Simulation summary

Q: What does r²SCAN+rVV10 give for InGeSiP (space group Pmc21)?
A: The volume of the unit cell (16 atoms) is 369.8 Å³.

Task: estimate the MACE-MPA-0+D3(BJ) (machine-learned potential) result for CdCl2 (space group R-3m).
Answer: volume of the unit cell (hexagonal axes, 9 atoms) 222.8 Å³

Task: estimate the DFT (r2SCAN) result for Ti2ZnRh5 (space group I4/mmm).
Answer: volume of the unit cell 223.5 Å³, number of atoms in the cell 16 and volume per atom 13.97 Å³

Task: estimate the PET-MAD-S 1.6 (machine-learned potential) result for Rb2PtF4Cl2 (space group I4/mmm).
Answer: volume of the unit cell 367.4 Å³ and number of atoms in the cell 18